compound	space group	functional	result
Cs$_3$Lu$_2$Cl$_9$	R$\bar{3}$c	r2SCAN+rVV10	phonon cutoff frequency 300 1/cm; frequency of the uppermost LO branch as q → 0 298 1/cm; average phonon wavenumber 128 1/cm; Debye temperature Θ$_D$ based on the mean phonon frequency ⟨ω⟩ 245 K; maximum phonon gap 33 1/cm; zero-point energy 23.8 meV per atom
Ca$_5$N$_2$S$_2$	C2/m	r2SCAN	phonon cutoff frequency 500 1/cm; frequency of the uppermost LO branch as q → 0 498 1/cm; average phonon wavenumber 237 1/cm; Debye temperature Θ$_D$ based on the mean phonon frequency ⟨ω⟩ 455 K; maximum phonon gap 0 1/cm; zero-point energy 44.1 meV per atom
Ti$_5$CN$_4$	R$\bar{3}$m	r2SCAN	phonon cutoff frequency 702 1/cm; average phonon wavenumber 404 1/cm; Debye temperature Θ$_D$ based on the mean phonon frequency ⟨ω⟩ 776 K; maximum phonon gap 108 1/cm; zero-point energy 75.2 meV per atom; mass-specific isochoric heat capacity at 298 K 0.587 J/(g K)
Na$_2$TiO$_3$	C2/c	r2SCAN	phonon cutoff frequency 859 1/cm; frequency of the uppermost LO branch as q → 0 859 1/cm; average phonon wavenumber 345 1/cm; Debye temperature Θ$_D$ based on the mean phonon frequency ⟨ω⟩ 661 K; maximum phonon gap 0 1/cm; zero-point energy 64.1 meV per atom